KNaTiS3 (space group Cmcm, No. 63) by r2SCAN+rVV10 => mean electron mass 0.91 electron masses
Ca4GdSe5 (space group I4/m, No. 87), temperature: 300, mass of: Gd, mass: 40.1 by Boltzmann equation in r2SCAN, with Gd's mass set to 40.1 => mean width of the phonons, as a share of their frequency, at 300 K by the Boltzmann equation in r2SCAN, with one element's mass changed 0.63 %, share of the lattice thermal conductivity that is tunnelling between modes at 300 K by the Boltzmann equation in r2SCAN, with one element's mass changed 1.59 %, share of the heat-carrying phonons' scattering that is by four-phonon collisions at 300 K by the Boltzmann equation in r2SCAN, with one element's mass changed 10.6 %, free path beyond which half of the heat is carried at 300 K by the Boltzmann equation in r2SCAN, with one element's mass changed 43.5 nm
HfSiO4 (space group I41/amd), vacancy of Si next to interstitial H by DFT (r2SCAN) (remark: the host may rearrange around v_Si–H_i(0)) => metastable transition level above valence band (0/-1) 2.07 eV
Lu3PO3 (space group C2/m, No. 12) by hybrid DFT (HSE06) => calculated band gap 2.0 eV
SrCaAu2In2 (space group P-3m1) by OFR2 => density of states within about 0.2 eV of the Fermi level 0.536 states/eV per atom
Sr2RhH5 (space group I4mm, No. 107) by DFT (r2SCAN) => mean electron mass 0.74 electron masses
BaLaCuTeS2 (space group Cmcm) by HSE06 + SOC => undoped Seebeck coefficient (900 K) -76 μV/K
Ru(10-11) (P6_3/mmc)/MnPt(101) (P4/mmm), lattice match 2 by r2SCAN+rVV10 => work of separation 4.36 J/m², shortest distance across 2.50 Å, contact potential 0.0533 eV
MgLa2Y (space group P4mm) by hybrid DFT (HSE06) => lowest optical phonon at the zone centre (negative if imaginary) 64.44 cm⁻¹
ZrTiN2 (space group I4_1/amd, No. 141), (001) surface, 4.4 Å thin film by SCAN+rVV10 (remark: doubtful: it includes the strain energy of another functional's geometry) => surface energy 1.7 J/m²
FeBrCl2 (space group Imma) by r2SCAN+U+rVV10 => energy above hull 67 meV/atom, density 3.30 g/cm³
LiBaB9O15 (space group R-3c, No. 167) by PBE+D3 => calculated band gap 5.8 eV